DFT results

Calculations on electrons in CsDyS2 (P63/mmc) with HSE yield a Seebeck coefficient at 600 K (doping 1e+18 per cm³) of -602 μV/K, a Seebeck coefficient at 600 K (doping 1e+19 per cm³) of -404 μV/K, a Seebeck coefficient at 600 K (doping 1e+20 per cm³) of -213 μV/K and a Seebeck coefficient at 600 K (doping 1e+21 per cm³) of -64 μV/K.
Calculations on holes in monoclinic AgZnGaS₃ (No. 8) with HSE06 with spin–orbit coupling yield a Seebeck coefficient at 600 K (doping 1e+18 per cm³) of 667 μV/K, a Seebeck coefficient at 600 K (doping 1e+19 per cm³) of 468 μV/K, a Seebeck coefficient at 600 K (doping 1e+20 per cm³) of 271 μV/K and a Seebeck coefficient at 600 K (doping 1e+21 per cm³) of 88 μV/K.